## TiSeS in P21/m
r2SCAN+rVV10 results
energy of exfoliation: 20.5 meV/Å^2
exfoliation energy E_exf: 71 meV/atom
exfoliation energy for a more favorable stacking order: 21.2 meV/Å^2
N(EF) of the monolayer: 0.08 per eV per atom
single-layer band overlap: 0.09 eV

## Sb₂Si₃O₉ in P6₃/m
r2SCAN+rVV10 results
energy of exfoliation: 45.8 meV/Å^2